Computed values

ScRuRhAl (F-43m) / r2SCAN meta-GGA / unscreened plasma energy of free electrons 5.49 eV / lowest plasmon 15.61 eV / plasmonic quality −ε1/ε2 at 633 nm 0.01 / sunlight absorbed by an opaque piece 46 % / daylight through a 10 nm film 35 % / mean interband ε2 from 800 to 2500 nm 17
RbBa2PaS5 (Immm) / r2SCAN+rVV10 / energy above hull 17 meV/atom / cohesive energy 5.15 eV/atom / density 4.28 g/cm³ / formation energy with spin-orbit coupling -2.095 eV/atom
Ti2CrMnIr2Al2 (P-4m2) / r2SCAN meta-GGA / mean Bader charge (Ti) 1.43 e / mean Bader charge (Cr) 0.30 e / mean Bader charge (Mn) -0.47 e / mean Bader charge (Ir) -3.19 e / mean Bader charge (Al) 1.85 e
Ca2Zn3InGa4 (P-4m2) / r2SCAN meta-GGA / resistivity times mean free path along worst axis 27.6 ×10⁻¹⁶ Ω m²
HfZrNb2Ge2 (I4mm) / r2SCAN meta-GGA / elastic constant (C11) 201 GPa / elastic constant (C12) 165 GPa / elastic constant (C13) 87.5 GPa / elastic constant (C33) 311 GPa / elastic constant (C44) 81.9 GPa / elastic constant (C66) 139 GPa
C16H10ClNO2 (P-1) / r2SCAN+rVV10 / formation energy -0.10 eV/atom
Nb (Im-3m), +0.8% biaxial strain in the (110) plane / r2SCAN+rVV10 / density of states within about 0.2 eV of the Fermi level 1.472 states/eV per atom / mean Fermi velocity 5.763 10⁵ m/s / energy relative to the unstrained cell 1.301 meV/atom / mean in-plane stress, positive in tension 1.329 GPa
AmHP4O12 (P-1) / r2SCAN meta-GGA / energy above hull 0.0 meV/atom / cohesive energy 5.31 eV/atom / density 3.97 g/cm³ / formation energy with spin-orbit coupling -2.411 eV/atom
Na2ScCl5 (Cmcm) / r2SCAN+rVV10 / nearest neighbours (Sc–Cl) 2.40 Å / nearest neighbours (Na–Cl) 2.68 Å
VS2–1L MoSe2 interface / r2SCAN+rVV10 / unrelaxed work of separation 0.320 J/m² / spacing 3.334 Å / work function of the contact 5.664 eV / change of vacuum level on adding the sheet -0.363 eV
MoCrCoIr (Pmmm) / r2SCAN meta-GGA / states at the Fermi level per eV per atom of its element (Mo 4d) 0.61 / states at the Fermi level per eV per atom of its element (Cr 3d) 0.85 / states at the Fermi level per eV per atom of its element (Co 3d) 0.83 / states at the Fermi level per eV per atom of its element (Ir 5d) 0.56
BaTi2O5 (Pnma), substitutional Ta impurity at the Ti site (TaTi), site 4c at 0.27 0.25 0.9, in the growth that favours it most / r2SCAN with HSE06 band edges (remark: further charges may be stable) / formation energy with Fermi level at valence band top (charge +1) -3.39 eV / formation energy with Fermi level at valence band top (charge 0) 0.63 eV
HoGa2 (Fd-3m) / PBEsol+SOC / net magnetic moment 1.17 μB/atom
Sr2HgO3 (I4/mmm) / SevenNet-l3i5+D3(BJ) (machine-learned potential) (remark: without LO-TO splitting) / highest zone-center phonon frequency 419 cm-1
SrPbCdCl6 (P42nm) / r2SCAN+rVV10 / field gradient Vzz (Sr) 2.20 ×10²¹ V/m² / field gradient's asymmetry (Sr) 0.55 / quadrupole coupling size (Sr) 16.2 MHz / highest NQR line (Sr) 2.63 MHz / field gradient Vzz (Pb) 5.20 ×10²¹ V/m² / field gradient's asymmetry (Pb) 0.79
C15H16N4O4 (C2221) / r2SCAN + spin-orbit coupling / valence spin splitting 0.00 meV / conduction spin splitting 0.00 meV